Simulation summary

| Formula | Symmetry | Theory | Result |
|---|---|---|---|
| V3Ga2 | P4/mbm, No. 127 | PBE | unit cell volume (10 atoms) 143.0 Å³; volume per atom 14.30 Å³ |
| Mo2CuRh | Pmm2, No. 25 | PET-OMat-S (machine-learned potential) | unit cell volume 57.20 Å³; number of atoms in the cell 4 |
| HfS2Br2 | C2/m, No. 12 | r2SCAN+D3(BJ) | unit cell volume (Z = 4) 515.7 Å³ |
| Fe4MnC2As | I4/mcm, No. 140 | PBE | unit cell volume 316.2 Å³; number of atoms in the cell 32; volume per atom 9.880 Å³ |